r2SCAN meta-GGA gives HgCd4STe4 (R3m) (lattice parameters set to HgZn4STe4 values) (remark: without LO-TO splitting) a highest zone-center phonon of 316 cm-1. r2SCAN meta-GGA predicts that MnAuZn2 (I-4m2) has a site moments (Mn) of 3.99 μB and a site moments (Au) of 0.06 μB. DFT-LDA gives Li2Mg2Cu (R-3m) a volume of 16.1 Å³/atom. r2SCAN+rVV10 predicts that SrHgTc2O8 (P-3m1) has an electron density of states mass of 3.2 m_e, an effective density of conduction states at 300 K of 1.5e+20 per cm³, a distance to the next conduction band of 0.00 eV, a hole mass of 3.2 m_e, a hole density of states mass of 2.6 m_e and an effective density of valence states at 300 K of 1.1e+20 per cm³. r2SCAN+rVV10 with HSE06 band edges gives the MgSe2(110)/Cu2SiS3(010) heterointerface a valence offset (film less substrate) of -0.408 eV and a conduction offset (film less substrate) of -0.248 eV. r2SCAN meta-GGA gives Sc6PuO12 (R-3) a nearest neighbours (Pu–O) of 2.05 Å and a nearest neighbours (Sc–O) of 2.06 Å. r2SCAN+rVV10 predicts that La5PtSe4 (I4/mmm) has a resistivity times mean free path along worst axis of 34.2 ×10⁻¹⁶ Ω m². r2SCAN meta-GGA gives Sr3CuAu3 (C2/m) a volume of 27.1 Å³/atom.